First-principles data

r2SCAN+rVV10 predicts that Pt2TiSe4Te2 (space group P-3m1) has a net magnetic moment of 0.26 μB per formula unit.
DFT-r2SCAN predicts that CoY3 (space group Pnma) has a net magnetic moment of 0.00 μB per formula unit.
DFT-PBEsol gives ZnCd2CuO4 (space group P3m1) (remark: another spin order may be lower) a net magnetic moment of 0.59 μB per formula unit.
DFT-r2SCAN predicts that Zn8NbTi3 (space group P3m1) has a net magnetic moment of 0.00 μB per formula unit.
DFT-r2SCAN gives ZnMgSe2 (space group I-42d) a net magnetic moment of 0.00 μB per formula unit.
DFT-r2SCAN predicts that CrLaAsO (space group P4/nmm) has a net magnetic moment of 0.00 μB per formula unit.
DFT-r2SCAN gives AgLaCaF6 (space group P3) a net magnetic moment of 0.00 μB per formula unit.
DFT-HSE06 predicts that Cd3CoO4 (space group Pm) has a net magnetic moment of 0.00 μB per formula unit.
DFT-HSE06 gives V3NbSe8 (space group C2/m) (remark: another spin order may be lower) a net magnetic moment of 4.15 μB per formula unit.
DFT-r2SCAN gives Ti2V2W2Zn (space group P4/mmm) a net magnetic moment of 0.00 μB per formula unit.
r2SCANh gives Li4Br3Cl (space group I-42m) a net magnetic moment of 0.00 μB per formula unit.
DFT-r2SCAN gives Ni7LaO12 (space group Im-3) (remark: another spin order may be lower) a net magnetic moment of 7.0 μB per formula unit.
DFT-r2SCAN predicts that Nb4MnB5 (space group Cmcm) (remark: the magnetic order is undecided) has a net magnetic moment of 2.37 μB per formula unit.
rMS-RPBEl gives InNi4BaO7 (space group F-43m) (remark: another spin order may be lower) a net magnetic moment of 9.00 μB per formula unit.
DFT-HSE06 predicts that MgAlSiN3 (space group Cc) has a net magnetic moment of 0.00 μB per formula unit.
r2SCAN+U gives MnF3 (space group R3) a net magnetic moment of 0.00 μB per formula unit.